{"formula": "Bi3S4", "sg": "C2/m", "xc": "r2SCAN+rVV10", "nearest neighbours (Bi–S) [Å]": 2.74}
{"formula": "CeFeGeH2", "sg": "P63/mmc", "xc": "r²SCAN", "nearest neighbours (Fe–H) [Å]": 1.63, "nearest neighbours (Fe–Ge) [Å]": 2.41, "nearest neighbours (Ce–H) [Å]": 2.47}
{"formula": "PdPt8Al2", "sg": "C2/m", "xc": "r²SCAN", "nearest neighbours (Pt–Al) [Å]": 2.59, "nearest neighbours (Pd–Pt) [Å]": 2.70}
{"formula": "Ca2LaNbO6", "sg": "Pc", "xc": "r²SCAN", "nearest neighbours (Nb–O) [Å]": 1.98, "nearest neighbours (Ca–O) [Å]": 2.27, "nearest neighbours (La–O) [Å]": 2.36}
{"formula": "Er2S3", "sg": "P2_1/m", "xc": "r²SCAN", "nearest neighbours (Er–S) [Å]": 2.63}
{"formula": "LiGa2NbO6", "sg": "C2/c", "xc": "r²SCAN", "nearest neighbours (Ga–O) [Å]": 1.82, "nearest neighbours (Nb–O) [Å]": 1.92, "nearest neighbours (Li–O) [Å]": 2.11}
{"formula": "Rb2MnInI6", "sg": "P-1", "xc": "r2SCAN+U+rVV10", "nearest neighbours (Mn–I) [Å]": 2.81, "nearest neighbours (In–I) [Å]": 3.00, "nearest neighbours (Rb–I) [Å]": 3.70}
{"formula": "fresnoite (Ba2TiSi2O8)", "xc": "r²SCAN", "nearest neighbours (Si–O) [Å]": 1.59, "nearest neighbours (Ti–O) [Å]": 1.69, "nearest neighbours (Ba–O) [Å]": 2.66}